DFT results

| crystal | symmetry | functional | electron effective mass [m_e] |
|---|---|---|---|
| SbSO$_4$F$_3$ | P2$_1$2$_1$2$_1$ | r²SCAN+rVV10 | 0.71 |
| ZrCa$_2$F$_8$ | I$\bar{4}$2m | r²SCAN | 11.00 |
| nickel orthovanadate (Ni$_3$V$_2$O$_8$) | P$\bar{1}$ | r²SCAN | 2.08 |
| UCu$_2$K$_2$S$_4$ | C2/m | r²SCAN | 15.00 |